Simulation summary

Ba2Mg5Zn4 (C2/m) by DFT-r2SCAN (remark: metallic, and in good metals electrons carry most of the heat) => ratio of bulk to shear moduli (K/G) 2.56, longitudinal elastic wave velocity (vl) 3.57 km s⁻¹, vt 1.81 km s⁻¹, Debye sound velocity vD 2.03 km s⁻¹, Debye temperature θD 201 K, theoretical minimum κL 0.44 W/mK
orthorhombic YbIn2Se4 (Cccm) by r2SCAN+rVV10 => ratio of bulk to shear moduli (K/G) 2.19, longitudinal elastic wave velocity (vl) 3.18 km s⁻¹, vt 1.70 km s⁻¹, Debye sound velocity vD 1.90 km s⁻¹, Debye temperature θD 189 K, theoretical minimum κL 0.41 W/mK
tetragonal VBe12 (I4/mmm) by DFT-r2SCAN (remark: metallic, and in good metals electrons carry most of the heat) => ratio of bulk to shear moduli (K/G) 0.85, longitudinal elastic wave velocity (vl) 11.7 km s⁻¹, vt 7.94 km s⁻¹, Debye sound velocity vD 8.66 km s⁻¹, Debye temperature θD 1275 K, theoretical minimum κL 3.8 W/mK
rhombohedral Ca2NiSi (R3m) by r2SCAN+rVV10 (remark: metallic, and in good metals electrons carry most of the heat) => ratio of bulk to shear moduli (K/G) 2.26, longitudinal elastic wave velocity (vl) 4.53 km s⁻¹, vt 2.39 km s⁻¹, Debye sound velocity vD 2.67 km s⁻¹, Debye temperature θD 268 K, theoretical minimum κL 0.59 W/mK
monoclinic La4BiSbAs2 (P2/m) by r2SCAN+rVV10 (remark: metallic, and in good metals electrons carry most of the heat) => ratio of bulk to shear moduli (K/G) 1.69, longitudinal elastic wave velocity (vl) 4.11 km s⁻¹, vt 2.36 km s⁻¹, Debye sound velocity vD 2.62 km s⁻¹, Debye temperature θD 245 K, theoretical minimum κL 0.48 W/mK
tetragonal BaCu2S2 (I41/amd) by DFT-r2SCAN => ratio of bulk to shear moduli (K/G) 3.34, longitudinal elastic wave velocity (vl) 3.66 km s⁻¹, vt 1.69 km s⁻¹, Debye sound velocity vD 1.91 km s⁻¹, Debye temperature θD 194 K, theoretical minimum κL 0.46 W/mK
FePd3 (Pmmn) by DFT-r2SCAN (remark: metallic, and in good metals electrons carry most of the heat) => ratio of bulk to shear moduli (K/G) 3.76, longitudinal elastic wave velocity (vl) 4.81 km s⁻¹, vt 2.13 km s⁻¹, Debye sound velocity vD 2.40 km s⁻¹, Debye temperature θD 294 K, theoretical minimum κL 0.85 W/mK
orthorhombic Ag2Au3Sb (Cmmm) by DFT-r2SCAN (remark: metallic, and in good metals electrons carry most of the heat) => ratio of bulk to shear moduli (K/G) 7.63, longitudinal elastic wave velocity (vl) 3.07 km s⁻¹, vt 1.03 km s⁻¹, Debye sound velocity vD 1.17 km s⁻¹, Debye temperature θD 131 K, theoretical minimum κL 0.40 W/mK
LuTc2 Laves phase by DFT-r2SCAN (remark: metallic, and in good metals electrons carry most of the heat) => ratio of bulk to shear moduli (K/G) 7.28, longitudinal elastic wave velocity (vl) 4.39 km s⁻¹, vt 1.50 km s⁻¹, Debye sound velocity vD 1.70 km s⁻¹, Debye temperature θD 195 K, theoretical minimum κL 0.61 W/mK
orthorhombic ZrMn6Al6 (Imm2) by DFT-r2SCAN (remark: metallic, and in good metals electrons carry most of the heat) => ratio of bulk to shear moduli (K/G) 1.18, longitudinal elastic wave velocity (vl) 6.51 km s⁻¹, vt 4.11 km s⁻¹, Debye sound velocity vD 4.52 km s⁻¹, Debye temperature θD 547 K, theoretical minimum κL 1.4 W/mK
monoclinic BiRuO4 (Pc) by DFT-r2SCAN => ratio of bulk to shear moduli (K/G) 2.91, longitudinal elastic wave velocity (vl) 4.97 km s⁻¹, vt 2.41 km s⁻¹, Debye sound velocity vD 2.71 km s⁻¹, Debye temperature θD 346 K, theoretical minimum κL 1.0 W/mK
Sc2ZnAs (Amm2) by DFT-r2SCAN (remark: metallic, and in good metals electrons carry most of the heat) => ratio of bulk to shear moduli (K/G) 1.55, longitudinal elastic wave velocity (vl) 5.82 km s⁻¹, vt 3.43 km s⁻¹, Debye sound velocity vD 3.80 km s⁻¹, Debye temperature θD 424 K, theoretical minimum κL 0.99 W/mK
monoclinic H2SO4 (C2/c) by r2SCAN+rVV10 => ratio of bulk to shear moduli (K/G) 1.54, longitudinal elastic wave velocity (vl) 4.00 km s⁻¹, vt 2.36 km s⁻¹, Debye sound velocity vD 2.62 km s⁻¹, Debye temperature θD 357 K, theoretical minimum κL 1.0 W/mK
orthorhombic Y4Bi3P (Cmmm) by r2SCAN+rVV10 (remark: metallic, and in good metals electrons carry most of the heat) => ratio of bulk to shear moduli (K/G) 1.61, longitudinal elastic wave velocity (vl) 4.09 km s⁻¹, vt 2.39 km s⁻¹, Debye sound velocity vD 2.65 km s⁻¹, Debye temperature θD 257 K, theoretical minimum κL 0.52 W/mK
trigonal NaSrYH6 (P3) by DFT-r2SCAN => ratio of bulk to shear moduli (K/G) 1.27, longitudinal elastic wave velocity (vl) 5.29 km s⁻¹, vt 3.28 km s⁻¹, Debye sound velocity vD 3.62 km s⁻¹, Debye temperature θD 464 K, theoretical minimum κL 1.2 W/mK
tetragonal Ta8Zn (I4/mmm) by DFT-r2SCAN (remark: metallic, and in good metals electrons carry most of the heat) => ratio of bulk to shear moduli (K/G) 3.52, longitudinal elastic wave velocity (vl) 4.09 km s⁻¹, vt 1.86 km s⁻¹, Debye sound velocity vD 2.09 km s⁻¹, Debye temperature θD 239 K, theoretical minimum κL 0.64 W/mK
orthorhombic TaWB2 (Amm2) by DFT-r2SCAN (remark: metallic, and in good metals electrons carry most of the heat) => ratio of bulk to shear moduli (K/G) 1.53, longitudinal elastic wave velocity (vl) 6.44 km s⁻¹, vt 3.81 km s⁻¹, Debye sound velocity vD 4.22 km s⁻¹, Debye temperature θD 569 K, theoretical minimum κL 1.6 W/mK
monoclinic KBPO4F (Cc) by DFT-r2SCAN => ratio of bulk to shear moduli (K/G) 1.40, longitudinal elastic wave velocity (vl) 5.50 km s⁻¹, vt 3.32 km s⁻¹, Debye sound velocity vD 3.67 km s⁻¹, Debye temperature θD 467 K, theoretical minimum κL 1.2 W/mK
RhPtSn2 (P-3m1) by DFT-r2SCAN (remark: metallic, and in good metals electrons carry most of the heat) => ratio of bulk to shear moduli (K/G) 2.90, longitudinal elastic wave velocity (vl) 4.36 km s⁻¹, vt 2.12 km s⁻¹, Debye sound velocity vD 2.38 km s⁻¹, Debye temperature θD 263 K, theoretical minimum κL 0.66 W/mK
monoclinic CsLiCeS3 (P21/m) by r2SCAN+rVV10 => ratio of bulk to shear moduli (K/G) 1.74, longitudinal elastic wave velocity (vl) 3.72 km s⁻¹, vt 2.12 km s⁻¹, Debye sound velocity vD 2.36 km s⁻¹, Debye temperature θD 230 K, theoretical minimum κL 0.47 W/mK
Ag5Au6Ge (Immm) by DFT-r2SCAN (remark: metallic, and in good metals electrons carry most of the heat) => ratio of bulk to shear moduli (K/G) 6.39, longitudinal elastic wave velocity (vl) 3.22 km s⁻¹, vt 1.16 km s⁻¹, Debye sound velocity vD 1.32 km s⁻¹, Debye temperature θD 151 K, theoretical minimum κL 0.46 W/mK
monoclinic Np(SeO3)2 (P21/c) by DFT-r2SCAN => ratio of bulk to shear moduli (K/G) 1.69, longitudinal elastic wave velocity (vl) 3.74 km s⁻¹, vt 2.15 km s⁻¹, Debye sound velocity vD 2.39 km s⁻¹, Debye temperature θD 290 K, theoretical minimum κL 0.74 W/mK
monoclinic La3Os2O10 (C2/m) by DFT-r2SCAN => ratio of bulk to shear moduli (K/G) 2.32, longitudinal elastic wave velocity (vl) 5.10 km s⁻¹, vt 2.67 km s⁻¹, Debye sound velocity vD 2.99 km s⁻¹, Debye temperature θD 377 K, theoretical minimum κL 1.0 W/mK
tetragonal HfNb2Mn3 (P4/mmm) by DFT-r2SCAN (remark: metallic, and in good metals electrons carry most of the heat) => ratio of bulk to shear moduli (K/G) 2.20, longitudinal elastic wave velocity (vl) 5.67 km s⁻¹, vt 3.02 km s⁻¹, Debye sound velocity vD 3.37 km s⁻¹, Debye temperature θD 411 K, theoretical minimum κL 1.1 W/mK